First-principles data

1. C₁₈H₁₈N₄NiO₆ (space group P-1): r2SCAN+rVV10 field gradient Vzz (Ni) -5.34 ×10²¹ V/m², field gradient's asymmetry (Ni) 0.54, quadrupole coupling size (Ni) 20.9 MHz, highest NQR line (Ni) 11.0 MHz
2. CaGaAlSe₄ (space group I-4): HSE06 hybrid DFT calculated band gap 3.7 eV
3. LaNb₂Ge₂ (space group I4/mmm): r2SCAN meta-GGA (remark: metallic, and in good metals electrons carry most of the heat) bulk over shear modulus 2.27, longitudinal sound speed 5.01 km/s, transverse sound speed 2.64 km/s, mean sound speed 2.95 km/s, Debye temperature 319 K, minimum lattice thermal conductivity 0.76 W/(m K)
4. silver tetracyanoborate (AgBC$_4$N$_4$) (space group P$\bar{4}$3m), Zn replacing B, 1 out of 4: MACE-MPA-0 (machine-learned potential) substitution energy 2.2 eV
5. HfZn (space group Cmcm): r2SCAN meta-GGA quadrupole coupling size (Zn) 19.9 MHz, highest NQR line (Zn) 5.96 MHz
6. ordered Al₀.₅Ga₀.₅ (space group R-3m), -1.5% biaxial strain parallel to (0001): r2SCAN meta-GGA density of states within about 0.2 eV of the Fermi level 0.369 states/eV per atom, mean Fermi velocity 14.87 10⁵ m/s
7. Cs₂Zn₂(SO₄)₃ (space group P2₁3): HSE06 hybrid DFT calculated band gap 6.4 eV
8. MgTeO₄ (space group Cmmm): HSE06 hybrid DFT calculated band gap 2.8 eV